Computed values

Within r2SCAN, orthorhombic La2O2(O2) in Amm2 is found to have a mean electron mass of 0.78 m_e.

C replacing O (C_O) in rutile TiO2 was studied in r2SCAN with HSE06 band edges (remark: further charges may be stable), where its emission width at 300 K (hole capture at charge -2) equals 0.55 eV.

Within r2SCAN, tetragonal intermetallic V3Ir2Pt in P4/mmm is found to have a bulk modulus of 266 GPa.

Within r2SCAN, tetragonal zirconium silicide (Zr3Si2) in P4/mbm is found to have a root-mean-square Fermi velocity of 3.41 10⁵ m/s.

Electrons in NaOH·H2O in Pbca was studied in HSE06 with spin–orbit coupling, where its Seebeck coefficient at 600 K (doping 1e+18 per cm³) equals -494 μV/K, its Seebeck coefficient at 600 K (doping 1e+19 per cm³) equals -299 μV/K and its Seebeck coefficient at 600 K (doping 1e+20 per cm³) equals -126 μV/K.

NbRhSn half-Heusler was studied in r2SCAN with spin–orbit coupling (remark: The undoped crystal's own electrons and holes change the coefficient by 10 μV/K or more up to 10¹⁹ per cm³ at 900 K, and the second set's often at heavier doping and lower temperature too. Those values hang on the gap, and on giving electrons and holes the same relaxation time. HSE06 gives these bands a gap of 1.28 eV), where its undoped Seebeck coefficient with scattering by density of states (600 K) equals -642 μV/K and its undoped Seebeck coefficient with scattering by density of states (900 K) equals -460 μV/K.

orthorhombic lanthanum gold gallium nitride (La4AuGaN) in Cmcm was studied in r2SCAN, where its states at the Fermi level per eV per atom of its element (La 5d) equals 1.00, its states at the Fermi level per eV per atom of its element (La 4f) equals 0.091, its states at the Fermi level per eV per atom of its element (Au 5d) equals 0.11, its states at the Fermi level per eV per atom of its element (Ga 4s) equals 0.017, its states at the Fermi level per eV per atom of its element (Ga 4p) equals 1.05 and its states at the Fermi level per eV per atom of its element (N 2p) equals 0.061.

Within r2SCAN, monoclinic barium iridium tin nitride (Ba2Ir2Sn2N) in C2/m is found to have an elastic constant (C46) of 4.4 GPa.

Within LDA, tetragonal intermetallic MgPd5Al4 in P4/mmm (-3% (100) biaxial strain) is found to have a density of states within about 0.2 eV of the Fermi level of 0.340 states/eV per atom.

MgZr4Co2In4 in P2/m was studied in r2SCAN, where its plasma frequency equals 2.46 eV, its rms Fermi velocity equals 2.98 ×10⁵ m/s, its resistivity times mean free path equals 26.4 ×10⁻¹⁶ Ω m², its lowest plasma frequency equals 1.80 eV, its highest plasma frequency equals 3.14 eV and its resistivity times mean free path along best axis equals 17.7 ×10⁻¹⁶ Ω m².

cubic barium tin fluoride (BaSnF6) in Fm-3m was studied in r2SCAN, where its nearest neighbours (Sn–F) equals 1.97 Å and its nearest neighbours (Ba–F) equals 2.59 Å.

Within r2SCAN, Zr2GaN in R3m is found to have a mean interband ε2 from 800 to 2500 nm of 25.